DFT results

| formula | symmetry | system | theory | remark | result |
|---|---|---|---|---|---|
| SnCu2 | Fm-3m | - | WC | - | softest optical mode frequency at q = 0 (negative if unstable) 129.8 cm^-1 |
| C6H8N2O4 | P2_1/c | - | r2SCAN+rVV10 | - | avg. Bader vol. (C) 10.3 Å³; avg. Bader vol. (H) 5.7 Å³; avg. Bader vol. (O) 15.6 Å³; avg. Bader vol. (N) 6.6 Å³ |
| SnBa6GeO2 | P4/mmm | superlattice period 1 + 1 | BLYP+D3 | doubtful: it includes the strain energy of another functional's geometry | ΔEf -1.7 eV per atom |
| Mo2VTi2 | R-3m | - | PET-MAD-S 1.6 (machine-learned potential) | without LO-TO splitting | highest phonon wavenumber at q = 0 (without LO–TO splitting) 240 cm^-1 |
| CsIF | I4/mmm | - | PET-MAD-S 1.6 (machine-learned potential) | - | atomic volume 34 Å³/atom |
| Ga3RhSc3Si2 | P-62m | - | r2SCAN | - | shear modulus G 77.8 GPa; Young's modulus E 191 GPa; Poisson's ratio 0.23; density ρ 5.54 g cm⁻³; bulk modulus (K) 117 GPa; elastic anisotropy index Aᵁ 0.19 |
| GaInTeO6 | P-31c | - | r2SCAN shifted to the HSE06 gap | - | no(589 nm) 1.98; nc(589 nm) 1.93 |
| Pd4La2As3P | P-4m2 | - | r2SCAN | - | avg. Bader vol. (La) 21.4 Å³; avg. Bader vol. (Pd) 18.4 Å³; avg. Bader vol. (As) 19.5 Å³; avg. Bader vol. (P) 17.9 Å³ |